Simulation summary

compound  symmetry  system  theory  remark  result
InAuSc  P6̄m2, #187  (112̄0) surface plane, 7.0-Å-thick slab  DFT (LDA)  -  calculated band gap 0.00 eV
Ge7Si9  Pm  -  DFT (r2SCAN)  -  vibrational free energy (50 K) 50 meV/atom; vibrational free energy (100 K) 48 meV/atom; vibrational free energy (200 K) 36 meV/atom; vibrational free energy (298 K) 16 meV/atom; vibrational free energy (600 K) -87 meV/atom; vibrational free energy (1000 K) -280 meV/atom
C₂H₅ClN₆PbS  P2₁/c, #14  -  r²SCAN+rVV10  -  shear modulus 9.1 GPa; Young's modulus 24.5 GPa; Poisson ratio 0.34; density 3.36 g/cm³; hydrostatic bulk modulus 25.2 GPa; universal anisotropy index 3.1
Sr3Sn2O7  I4/mmm  -  DFT (r2SCAN)  -  shear modulus 82.0 GPa; Young's modulus 206 GPa; Poisson ratio 0.26; density 5.96 g/cm³; hydrostatic bulk modulus 140 GPa; universal anisotropy index 0.08
TbBS3  Pna21  -  DFT (r2SCAN)  signs depend on the cell's orientation  Pockels coefficient (r42) -3.18 pm/V; Pockels coefficient (r23) -2.89 pm/V; Pockels coefficient (r33) 1.76 pm/V; Pockels coefficient (r13) 0.19 pm/V; Pockels coefficient (r51) 0.03 pm/V
TiRu₂Ge  Fm3̄m, #225  hole transport  HSE06+SOC  -  highest power factor over relaxation time (300 K) 5.8 ×10¹⁰ W/(m K² s); highest power factor over relaxation time (600 K) 16 ×10¹⁰ W/(m K² s); highest power factor over relaxation time (900 K) 28 ×10¹⁰ W/(m K² s)
NbMn₂Ba₃O₉  C2/m, #12  -  r²SCAN+U  -  energy above hull 34 meV/atom; density 6.52 g/cm³
K2BeSe2  Ibam  -  r²SCAN+rVV10  -  energy above hull 0.0 meV/atom; cohesive energy 3.47 eV/atom; density 3.11 g/cm³
Fe₂La₂RaO₇  I4/mmm, #139  -  r²SCAN+U  -  electron mass (in the ab plane) 21 m_e; electron mass (along c) 24 m_e
amorphous germanium-antimony-selenium (32 at.% Ge, 27 at.% Sb and 41 at.% Se)  -  -  r²SCAN+rVV10  a learned potential made the glass  harmonic heat capacity (100 K) 0.205 J/(g K); harmonic heat capacity (150 K) 0.240 J/(g K); harmonic heat capacity (200 K) 0.257 J/(g K); harmonic heat capacity (250 K) 0.265 J/(g K); harmonic heat capacity (300 K) 0.270 J/(g K); harmonic heat capacity (400 K) 0.275 J/(g K)
GeP2  Pa-3  -  PET-OMAD-S (machine-learned potential)  -  volume 17.4 Å³/atom
HfCa₆O₈  Fm3̄m, #225  H in an interstitial position (Hᵢ), Δμ at the growth limit of lowest defect ΔH_f  r²SCAN with HSE06 band edges  -  formation energy with Fermi level in mid gap 0.92 eV